{"formula": "KCoHfSe3 (potassium cobalt hafnium selenide)", "sg": "#11", "xc": "DFT-r2SCAN", "average K Bader charge [e]": 0.82, "average Co Bader charge [e]": 0.43, "average Hf Bader charge [e]": 2.04, "average Se Bader charge [e]": -1.10}
{"formula": "Ba3Po2Se", "sg": "#164", "xc": "r2SCAN+rVV10", "average Ba Bader charge [e]": 1.40, "average Po Bader charge [e]": -1.37, "average Se Bader charge [e]": -1.46}
{"formula": "Ca2MgRhO6", "sg": "C2/m", "xc": "DFT-r2SCAN", "average Ca Bader charge [e]": 1.62, "average Mg Bader charge [e]": 1.76, "average Rh Bader charge [e]": 2.01, "average O Bader charge [e]": -1.17}
{"formula": "V3FeRh2", "sg": "Cmmm", "xc": "DFT-r2SCAN", "average V Bader charge [e]": 0.99, "average Fe Bader charge [e]": -0.60, "average Rh Bader charge [e]": -1.19}
{"formula": "Sr3CrAs3 (strontium chromium arsenide)", "sg": "#64", "xc": "r2SCAN+rVV10", "average Sr Bader charge [e]": 1.42, "average Cr Bader charge [e]": 0.81, "average As Bader charge [e]": -1.69}
{"formula": "Er2CoSi2", "sg": "C2/m", "xc": "DFT-r2SCAN", "average Er Bader charge [e]": 1.46, "average Co Bader charge [e]": -0.67, "average Si Bader charge [e]": -1.13}
{"formula": "VRuAg2 intermetallic", "sg": "#129", "xc": "DFT-r2SCAN", "average V Bader charge [e]": 0.80, "average Ru Bader charge [e]": -0.75, "average Ag Bader charge [e]": -0.03}
{"formula": "In7Bi5 intermetallic", "sg": "#8", "xc": "r2SCAN+rVV10", "average In Bader charge [e]": 0.14, "average Bi Bader charge [e]": -0.19}
{"formula": "PdSn3 intermetallic", "sg": "#63", "xc": "DFT-r2SCAN", "average Pd Bader charge [e]": -0.71, "average Sn Bader charge [e]": 0.24}
{"formula": "Ba2RhF8", "sg": "C2/m", "xc": "DFT-r2SCAN", "average Ba Bader charge [e]": 1.75, "average Rh Bader charge [e]": 2.04, "average F Bader charge [e]": -0.69}
{"formula": "HfPtAu intermetallic", "sg": "#107", "xc": "DFT-r2SCAN", "average Hf Bader charge [e]": 1.95, "average Pt Bader charge [e]": -1.11, "average Au Bader charge [e]": -0.83}
{"formula": "SrZn2As2 (strontium zinc arsenide)", "sg": "#139", "xc": "DFT-r2SCAN", "average Sr Bader charge [e]": 1.49, "average Zn Bader charge [e]": 0.52, "average As Bader charge [e]": -1.26}